Simulation summary

Formula & Space group & Functional & Remark & net magnetic moment per f.u. [μ_B] \\
\hline
YScH2Br4 & Pm & r2SCAN+rVV10 & - & 0.00 \\
FeLaSe$_3$ & Pm-3m & revPBE & another spin order may be lower & 2.91 \\
L12 AgAu$_3$ & Pm-3m & r2SCAN+rVV10 & - & 0.00 \\
PdSbZr & Pnma & r2SCAN+rVV10 & - & 0.00 \\
Sr$_2$Te$_4$Th & I-42d & r2SCAN+rVV10 & - & 0.00 \\
K2Ag2NpSe4 & C2/m & r2SCAN+rVV10 & - & 0.00 \\
Nb2Mn3Ni & R-3m & DFT (r2SCAN) & - & 0.00 \\
Hg4ThSe7 & C2 & r2SCAN+rVV10 & - & 0.00 \\